crystal; symmetry; system; theory; remark; result
Zr3Co intermetallic; Cmcm; -; PBEsol+DMFT at 600 K with a fixed double counting; -; percentage of magnetic-ion-derived states at the poorer edge of the DMFT gap Eg, reported as 0 if Eg is zero or set by a wide band 0.00 %
perovskite zinc metagermanate; Pnma; evaluated at temperature T = 600 K; r2SCAN; -; "cutoff frequency for 50% of the phonon heat transport 81 cm⁻¹; cutoff frequency for 90% of the phonon heat transport 341 cm⁻¹"
K2LiPu3O12; R-3m; -; r2SCAN; -; magnetization M 0.06 μB per atom
Pt5SiSb; P4/mmm; -; r2SCAN+rVV10; -; "G 34 GPa; Young's modulus (Y) 97.1 GPa"
sodium gold antimonide Na2AuSb; Cmcm; electrons in the conduction band; r2SCAN+SOC; The undoped crystal's own electrons and holes change the coefficient by 10 μV/K or more up to 10¹⁸ per cm³ at 600 K and up to 10¹⁹ at 900 K, and the second set's often at heavier doping and lower temperature too. Those values hang on the gap, and on giving electrons and holes the same relaxation time. r2SCAN usually makes a gap too narrow. HSE06 gives these bands a gap of 0.53 eV; "peak thermoelectric power factor per relaxation time at 300 K 6.7 ×10¹⁰ W/(m K² s); peak thermoelectric power factor per relaxation time at 600 K 23 ×10¹⁰ W/(m K² s); peak thermoelectric power factor per relaxation time at 900 K 44 ×10¹⁰ W/(m K² s)"
ScNbP2O12S; Cc; -; r2SCAN; -; electron band mass 4.80 m0
magnesium niobium vanadium oxide Mg2NbVO6; R3; -; r2SCAN+U; -; largest sphere-integrated spin magnetic moment 1.50 μB
BiSbTe3; P2/m; hole carriers; HSE06+SOC; -; "peak thermoelectric power factor per relaxation time at 300 K 19 ×10¹⁰ W/(m K² s); peak thermoelectric power factor per relaxation time at 600 K 35 ×10¹⁰ W/(m K² s)"
Sc2Mg intermetallic; I4/mmm; -; r2SCAN; -; "3d orbital population per Sc atom (occupied states) 2.0; barycentre of the filled part of the Sc 3d band referenced to the Fermi energy -0.87 eV"
TlCs2As3P4; Cmc21; (100) surface plane; r2SCAN+rVV10; -; surface energy γ 0.24 J/m^2
potassium barium iodide K3BaI4; P63/mmc; -; r2SCAN+rVV10 shifted to the HSE06 gap; -; "refractive index n (λ → ∞) 2.10; high-frequency relative permittivity 4.42; RI at 589 nm 1.33; optical anisotropy Δn in the long-wavelength limit 0.173; refractive-index anisotropy at 589 nm 0.474; energy at which direct absorption first reaches 1 per micrometre 1.28 eV"
Mg6Ni2Sn intermetallic; Immm; -; r2SCAN; -; "reflectance at a wavelength of 450 nm 65 %; reflectance at a wavelength of 550 nm 63 %; reflectance at a wavelength of 633 nm 64 %; reflectance at a wavelength of 650 nm 64 %"
strontium nitride SrN6; P21/m; under uniaxial strain of +1.5% in the [100] direction, other dimensions fixed; HSE06+BSE; -; "Eb^exc of the direct-exciton ground state 2.529 eV; reflectivity R(λ = 589 nm) 8.359 %; RI at 589 nm 1.813"
ZnCoPdO4; Imma; (101) surface, ending in Co over Zn, from the bulk band edges; HSE06; -; surface ionization energy 3.69 eV
Sn4AsI5; C2/m; -; PET-OMat-S (machine-learned potential); without LO-TO splitting; top zone-centre optical mode 145 cm⁻¹
ZrCuIn; P63mc; -; r2SCAN; -; "reflectance at a wavelength of 450 nm 49 %; reflectance at a wavelength of 550 nm 49 %; reflectance at a wavelength of 633 nm 48 %; reflectance at a wavelength of 650 nm 49 %"
Ni12LiCsSb2O18; P1; -; r2SCAN+U; -; theoretical band gap 1.95 eV
thallium cadmium niobium oxide Tl4CdNb2O8; C2/m; -; r2SCAN; -; theoretical Kane parameter Ep for the transition across the lowest direct bandgap 0.18 eV
strontium magnesium platinum silicide Sr2MgPt3Si4; P-4m2; -; r2SCAN; -; "5d orbital population per Pt atom (occupied states) 9.1; barycentre of the filled part of the Pt 5d band referenced to the Fermi energy -4.00 eV; 3p orbital population per Si atom (occupied states) 3.2; barycentre of the filled part of the Si 3p band referenced to the Fermi energy -3.16 eV"
Zr2ZnP; Amm2; -; r2SCAN; -; "4d orbital population per Zr atom (occupied states) 3.3; barycentre of the filled part of the Zr 4d band referenced to the Fermi energy -2.04 eV; 3d orbital population per Zn atom (occupied states) 9.9; barycentre of the filled part of the Zn 3d band referenced to the Fermi energy -7.70 eV; 3p orbital population per P atom (occupied states) 3.9; barycentre of the filled part of the P 3p band referenced to the Fermi energy -4.32 eV"
thorium rhenium bromide ThReBr; P-3m1; -; r2SCAN+rVV10; -; N(EF) including spin-orbit coupling 0.49 per eV per atom
a-O66.67Zr16.67Si16.67; -; Cl_{i} center, site-averaged; HSE06; "this method missed its lab check; a learned potential made the glass"; "ε_vert(0→-1) − E_VBM 3.73 eV; 0 → -1 charge transition level below the conduction band bottom, atoms fixed in the relaxed structure of charge state 0 1.84 eV"
MgGeTeO6; P-31c; -; r2SCAN; -; bulk modulus B0 138 GPa
cubic SiC2N4(110) on a tetragonal Si3Ge(112) [diamond structure (110)] substrate; -; -; r2SCAN+rVV10; -; d_min (film–substrate) 1.72 Å
BaMgAu2 intermetallic; R-3m; -; PET-OMat-S (machine-learned potential); -; bulk modulus B0 42 GPa
Gd5Pt2In4; Pbam; -; r2SCAN; metallic, and in good metals electrons carry most of the heat; "bulk-to-shear modulus ratio 2.03; longitudinal sound velocity 3.49 km/s; transverse acoustic velocity 1.91 km/s; Debye-averaged speed of sound 2.13 km/s; θD 217 K; glass limit of κ_lat 0.48 W/(m K)"
barium neodymium oxide BaNd2O4; Pnma; -; r2SCAN; -; "stiffness matrix element C44 53.4 GPa; stiffness matrix element C55 47.2 GPa; stiffness matrix element C66 46.0 GPa"
BaCu3Zn2 intermetallic; Cmcm; -; r2SCAN; -; "partial DOS of Ba 5d states at EF per eV and Ba atom 0.82; partial DOS of Cu 3d states at EF per eV and Cu atom 0.078; partial DOS of Zn 3d states at EF per eV and Zn atom 0.009"
Co4Ni3 intermetallic; Immm; -; r2SCAN; -; "ε2^inter(0.5 eV) 66; ε2^inter(0.75 eV) 44; ε2^inter(1 eV) 37; ε2^inter(1.25 eV) 28; ε2^inter(1.5 eV) 24; ε2^inter(2 eV) 21"
CoSbS3; Pnma; Sb on Co's site; r2SCAN with HSE06 band edges; further charges may be stable; "zero-phonon line for hole capture in charge state +1 0.59 eV; Franck-Condon shift dFC for capture of a hole by a center of charge +1 0.16 eV; mean energy of the phonons coupled to hole capture by a centre of charge +1 29 meV; lower-bound estimate of the Huang–Rhys parameter S for hole trapping in charge state +1 5.3; classical activation energy for non-radiative capture of a hole by the defect with charge +1 0.30 eV; emission peak energy for radiative hole capture in charge state +1 0.43 eV"
Zr2CoN; Cmcm; -; r2SCAN; -; ρλ figure of merit along the worst transport axis 62.3 ×10⁻¹⁶ Ω m²
YCuHfS4; Imma; (110) surface, ending in half a plane of Cu over YHfS4, from the bulk band edges; r2SCAN; -; surface electron affinity 4.78 eV